{"compound": "IrVO4", "space_group": "Cc", "method": "r2SCAN", "unit cell volume (Z = 4) [Å³]": 249.1}
{"compound": "Sn5Se4", "space_group": "P21/c", "method": "r2SCAN+rVV10", "unit cell volume [Å³]": 518.9, "number of atoms in the cell": 18, "volume per atom [Å³]": 28.83}
{"compound": "CoNi", "space_group": "R-3m", "method": "optB86b-vdW", "unit cell volume (hexagonal axes) [Å³]": 63.40, "number of formula units Z": 3}
{"compound": "La3Zn2Al", "space_group": "P4/mmm", "method": "PBEsol", "unit cell volume (6 atoms) [Å³]": 152.9, "volume per atom [Å³]": 25.48}
{"compound": "Pb3CdSSe3", "space_group": "Cm", "method": "SevenNet-0 (machine-learned potential)", "unit cell volume [Å³]": 443.0, "number of atoms in the cell": 16}
{"compound": "Zr6ScGa2P3", "space_group": "C2/m", "method": "HISS", "unit cell volume [Å³]": 485.4, "number of formula units Z": 2}
{"compound": "lithium nickel oxide (LiNiO2)", "space_group": "C2/c", "method": "r2SCAN", "unit cell volume [Å³]": 142.8, "number of atoms in the cell": 16}
{"compound": "Al8Se7S", "space_group": "Pm", "method": "LDA", "unit cell volume [Å³]": 377.7, "number of formula units Z": 1}
{"compound": "Li3NbS2Se2", "space_group": "Cmm2", "method": "vdW-DF-C09", "unit cell volume (Z = 2) [Å³]": 458.9}
{"compound": "CoTaSe4", "space_group": "Pmn21", "method": "r2SCAN+rVV10", "unit cell volume (Z = 4) [Å³]": 501.6, "volume per atom [Å³]": 20.90}
{"compound": "Ti9Hg3CN2", "space_group": "P-3m1", "method": "r2SCAN", "unit cell volume [Å³]": 218.3, "number of formula units Z": 1}
{"compound": "Lu16Bi15MoO48", "space_group": "R3", "method": "r2SCAN", "unit cell volume (hexagonal axes) [Å³]": 3581, "number of atoms in the cell": 240}
{"compound": "rhombohedral BiI3", "space_group": "R-3", "method": "r2SCANh", "unit cell volume (hexagonal axes, Z = 6) [Å³]": 1110}
{"compound": "SrPt3In2", "space_group": "P6/mmm", "method": "r2SCAN", "unit cell volume (Z = 1) [Å³]": 125.6, "volume per atom [Å³]": 20.94}
{"compound": "Li3NpSb2Se6", "space_group": "C2/m", "method": "r2SCAN", "unit cell volume [Å³]": 572.2, "number of formula units Z": 2}
{"compound": "SrGe3Si", "space_group": "I4mm", "method": "LAK", "unit cell volume [Å³]": 223.1, "number of atoms in the cell": 10, "volume per atom [Å³]": 22.31}
{"compound": "CdSc2O4", "space_group": "Fd-3m", "method": "LDA", "unit cell volume [Å³]": 696.1, "number of formula units Z": 8, "volume per atom [Å³]": 12.43}
{"compound": "diamond cubic silicon", "space_group": "Fd-3m", "method": "PBEsol", "unit cell volume (8 atoms) [Å³]": 160.4, "volume per atom [Å³]": 20.05}
{"compound": "NaBeAs", "space_group": "P-6m2", "method": "PBEsol", "unit cell volume [Å³]": 56.57, "number of atoms in the cell": 3}
{"compound": "SrPb3S4", "space_group": "R-3m", "method": "HSE06", "unit cell volume (hexagonal axes) [Å³]": 645.4, "number of atoms in the cell": 24, "volume per atom [Å³]": 26.89}
{"compound": "HfCoSi", "space_group": "F-43m", "method": "PET-OMat-S (machine-learned potential)", "unit cell volume (12 atoms) [Å³]": 193.3}
{"compound": "yttrium dialuminide (YAl2)", "space_group": "P63/mmc", "method": "HSEsol+SOC", "unit cell volume (12 atoms) [Å³]": 239.1, "volume per atom [Å³]": 19.92}
{"compound": "Sn3Ge5Se8", "space_group": "Cm", "method": "PBEsol", "unit cell volume [Å³]": 748.3, "number of formula units Z": 2}
{"compound": "NaAgSnBr4", "space_group": "Imma", "method": "r2SCAN+rVV10", "unit cell volume [Å³]": 862.7, "number of formula units Z": 4}
{"compound": "MgVPCl", "space_group": "P4/mmm", "method": "PBE", "unit cell volume [Å³]": 70.98, "number of atoms in the cell": 4}
{"compound": "calcium manganite (CaMnO3)", "space_group": "R-3", "method": "r2SCAN", "unit cell volume (hexagonal axes) [Å³]": 343.8, "number of formula units Z": 6}
{"compound": "Te15Br2Cl2", "space_group": "C2", "method": "r2SCAN+rVV10", "unit cell volume [Å³]": 1374, "number of atoms in the cell": 38}
{"compound": "GdScS3", "space_group": "Pnma", "method": "AM05", "unit cell volume [Å³]": 417.4, "number of atoms in the cell": 20}
{"compound": "WRu4NiAl2", "space_group": "R-3m", "method": "r2SCAN", "unit cell volume (hexagonal axes, Z = 3) [Å³]": 322.7, "volume per atom [Å³]": 13.45}
{"compound": "Ti6RhCu", "space_group": "I4/mmm", "method": "PET-MAD-S 1.6 (machine-learned potential)", "unit cell volume (16 atoms) [Å³]": 252.8}
{"compound": "Sr4CoNi3B4N4", "space_group": "P-42m", "method": "r2SCAN", "unit cell volume [Å³]": 209.1, "number of formula units Z": 1}
{"compound": "Y4Rh4Si7", "space_group": "Cm", "method": "r2SCAN", "unit cell volume [Å³]": 540.6, "number of atoms in the cell": 30}